BeAg2SiS4 (space group I-4, tetragonal) was studied in r2SCAN, where its largest linear electro-optic coefficient equals 2.44 pm/V, its largest EO figure of merit n³r equals 34.4 pm/V and its maximum electro-optic figure of merit n³r/ε (ε along the field) equals 4.10 pm/V.